DFT results

When orthorhombic LaPt₂Ga₃ [Cmcm, orthorhombic] is calculated with r2SCAN, the states at the Fermi level per eV per atom of its element (La 5d) is 0.67, the states at the Fermi level per eV per atom of its element (La 4f) is 0.083, the states at the Fermi level per eV per atom of its element (Pt 5d) is 0.23, the states at the Fermi level per eV per atom of its element (Ga 4s) is 0.024 and the states at the Fermi level per eV per atom of its element (Ga 4p) is 0.23.